Task: estimate the r2SCAN+rVV10 result for CrKSe2 [R-3m, rhombohedral].
Answer: CBM spin splitting 0.65 eV